DFT results

crystal & symmetry & system & functional & remark & result & experiment \\
\hline
cubic LiCuPt$_2$ & Fm$\bar{3}$m, #225 & - & r²SCAN+D3(BJ)-ATM & - & formation energy -0.33 eV/atom & - \\
trigonal CuFe$_2$Hf$_5$ & P3m1, #156 & - & r2SCAN & the magnetic order is undecided & net magnetic moment 0.45 μB/atom & - \\
CaAg2V4O12 & P4/nbm & holes & HSE06 with spin–orbit coupling & The holes are so heavy that they may hop rather than move in bands, which the calculation assumes & highest power factor over relaxation time (300 K) 4.3 ×10¹⁰ W/(m K² s); highest power factor over relaxation time (600 K) 5.4 ×10¹⁰ W/(m K² s); highest power factor over relaxation time (900 K) 5.1 ×10¹⁰ W/(m K² s) & - \\
monoclinic Hg$_2$NaF$_8$ & C2/m, #12 & - & r²SCAN+rVV10 & - & states at Fermi level with spin-orbit coupling 0.31 per eV per atom & - \\
monoclinic MgCa$_2$N$_2$ & P2$_1$/c, #14 & - & r2SCAN & - & field gradient Vzz (Mg) -1.58 ×10²¹ V/m²; field gradient's asymmetry (Mg) 0.08; quadrupole coupling size (Mg) 7.62 MHz; highest NQR line (Mg) 2.28 MHz & - \\
CuAl2-type Zr$_2$Rh & - & - & r2SCAN & - & lowest optical phonon at the zone centre (negative if imaginary) 82.82 cm⁻¹ & - \\
BiFeO3 & P213 & (110) surface & r²SCAN+U & - & surface ionization energy 5.63 eV & - \\
tetragonal AlInNa$_2$Se$_4$ & I$\bar{4}$, #82 & - & evGW0@PBEsol & - & computed band gap 3.34 eV & - \\
Zr4FeRu3Co16 & P-43m & - & r2SCAN & - & volume 12.9 Å³/atom & - \\
Sc3Cu6Ga5 & Immm & - & r2SCAN & - & electrons per atom (filled shells, Ga 4p) 2.7; band centre from the Fermi level (filled shells, Ga 4p) -3.08 eV & - \\
monoclinic CuYS$_2$ & P2$_1$/c, #14 & - & r2SCAN & - & electron mass (along b) 0.38 m_e; electron mass (at 18° from [101]) 0.39 m_e; electron mass (at 21° from [10−1]) 1.2 m_e & - \\
rhombohedral BiLu$_2$PO$_6$ & R3m, #160 & - & PBEsol & - & static dielectric constant 9.9 & - \\
orthorhombic AuPd$_2$ & Immm, #71 & - & r2SCAN & - & net magnetic moment 0.15 μB/atom & - \\
K3NpPu2O9 & P-3m1 & - & r2SCAN & - & energy above hull 45 meV/atom; cohesive energy 5.47 eV/atom; density 6.98 g/cm³; formation energy with spin-orbit coupling -2.931 eV/atom & - \\
orthorhombic TiAlSbO$_6$(001) surface & Pnc2, #30 & - & r2SCAN & may be polar & surface energy 1.65 J/m2 & - \\
NbW2Si6 & C222 & - & r2SCAN & - & plasma frequency 2.94 eV; rms Fermi velocity 4.59 ×10⁵ m/s; resistivity times mean free path 27.4 ×10⁻¹⁶ Ω m²; lowest plasma frequency 2.24 eV; highest plasma frequency 3.96 eV; resistivity times mean free path along best axis 14.8 ×10⁻¹⁶ Ω m² & - \\
tetragonal Fe$_4$Nb$_4$TaAs$_4$ & I4/m, #87 & - & r2SCAN & - & largest atomic moment 2.57 μB; magnetisation 0.00 T; size of the spin polarisation at Fermi level 0.00 %; lead of parallel spins over the best other order -18 meV per magnetic atom & - \\
rhombohedral RhYBa$_3$O$_6$ & R$\bar{3}$c, #167 & at 300 kelvin & r2SCAN & - & lattice thermal conductivity 6.0 W/(m K); isotopically pure lattice thermal conductivity 6.0 W/(m K); lattice thermal conductivity in 100 nm grains 4.1 W/(m K); lattice thermal diffusivity 2.7 mm²/s; isochoric heat capacity 2.19 MJ/(m³ K); heat capacity weighted anharmonic linewidth percent of frequency 1.7 & - \\
K2NiF4-type HfSr$_2$O$_4$ & - & Hf$_{\mathrm{Sr}}$, in the growth environment that most promotes this defect & r²SCAN with HSE06 band edges & further charges may be stable; The perfect crystal gains by a distortion that a defect or a carrier set off in another calculation, so it is probably unstable at 0 K, and these numbers are for the undistorted form; From another starting structure this defect rearranged the whole cell, so a lower form exists, its energies are upper limits, and its levels may be wrong & formation energy with Fermi level at valence band top (charge +2) -5.99 eV; formation energy with Fermi level at valence band top (charge 0) 2.66 eV & - \\
ZrTiCSb & P-3m1 & - & r2SCAN & - & field gradient Vzz (Zr) 2.98 ×10²¹ V/m²; field gradient's asymmetry (Zr) 0.00; quadrupole coupling size (Zr) 12.7 MHz; highest NQR line (Zr) 3.81 MHz; field gradient Vzz (Ti) 1.18 ×10²¹ V/m²; field gradient's asymmetry (Ti) 0.00 & - \\
orthorhombic Ga$_5$ZnSc$_6$ & Cmmm, #65 & - & r2SCAN & - & interband ε2 (3 eV) 16; interband ε2 (5 eV) 8.3 & - \\
tetragonal InAlPt & P4/mmm, #123 & periodic 2/2 multilayer & r2SCAN & - & density 9.581 g/cm³; mean distance to the nearest neighbour 2.629 Å; lattice constant a 4.329 Å; lattice constant c 12.46 Å; mean distance from In to its 4 nearest neighbours 2.779 Å; mean distance from Al to its 4 nearest neighbours 2.564 Å & - \\
rhombohedral arsenic triacetate (C$_6$H$_9$AsO$_6$) & R3c, #161 & - & HSE06 & - & computed least direct gap 6.39 eV; computed band gap with spin-orbit coupling 6.30 eV & - \\
orthorhombic Co$_6$MoTa & Pmm2, #25 & - & r2SCAN & - & nearest neighbours (Co–Co) 2.39 Å; nearest neighbours (Mo–Co) 2.52 Å; nearest neighbours (Ta–Co) 2.54 Å & - \\
titanium mononitride (TiN) & - & +1% (001) biaxial strain & PBEsol & - & resistivity from phonons at 300 K (in the basal plane) 16.45 μΩ cm; resistivity from phonons at 300 K (along c) 13.88 μΩ cm; electron-phonon coupling constant λ 0.709; electrons' mean free path at 300 K 4.009 nm & unstrained TiN (face-centred cubic, Fm-3m): resistivity = 21.7 μΩ cm; unstrained TiN (rock-salt, Fm-3m): resistivity = 25 μΩ cm \\
orthorhombic CdHgS$_2$ & Pna2$_1$, #33 & hole transport & r²SCAN with spin–orbit coupling & The undoped crystal's own electrons and holes change the coefficient by 10 μV/K or more up to 10¹⁹ per cm³ at 900 K, and the second set's often at heavier doping and lower temperature too. Those values hang on the gap, and on giving electrons and holes the same relaxation time. r2SCAN usually makes a gap too narrow. HSE06 gives these bands a gap of 1.33 eV & Seebeck coefficient at 600 K (doping 1e+18 per cm³) 659 μV/K; Seebeck coefficient at 600 K (doping 1e+19 per cm³) 466 μV/K; Seebeck coefficient at 600 K (doping 1e+20 per cm³) 273 μV/K; Seebeck coefficient at 600 K (doping 1e+21 per cm³) 109 μV/K & - \\
cubic Cr$_4$MnMgSe$_8$ & F$\bar{4}$3m, #216 & - & r2SCAN & - & mean phonon frequency (Mg) 253 cm-1; mean phonon frequency (Mn) 165 cm-1; mean phonon frequency (Cr) 224 cm-1; mean phonon frequency (Se) 155 cm-1 & - \\
TiO$_2$(101) [I4$_1$/amd] on an orthorhombic ScAlN$_2$(100) [wurtzite (11-20)] substrate & - & - & r²SCAN+rVV10 with HSE06 band edges & - & valence offset (film less substrate) -2.68 eV; conduction offset (film less substrate) -3.30 eV & - \\
orthorhombic zinc tantalate & - & W$_{\mathrm{Ta}}$, on the 4c site with fractional coordinates (0, 0.44, 0.25) & HSE06 & further charges may be stable & transition level above valence band (+1/0) 3.70 eV; transition level below conduction band (+1/0) 0.95 eV & - \\
tetragonal AuPt$_2$Ca$_5$ & I4/mcm, #140 & - & r2SCAN & - & permittivity at 633 nm (ε1) -6.7; permittivity at 633 nm (ε2) 14 & - \\
Sr2CdZnS4 & I-42m & - & r2SCAN & - & electrons' distance to the next band at their edge 1.24 eV; holes' least distance to the next band, among the states near their edge 0.00 eV; hole mass in the lightest direction 1.82 mₑ; hole mass in the heaviest direction 1.89 mₑ; distance from the holes' edge to the other spin's 0.00 eV; holes' distance to the next band at their edge 0.00 eV & - \\
MnPd6Cu2 & C2/m & - & r2SCAN & - & net magnetic moment 0.00 μB/atom & - \\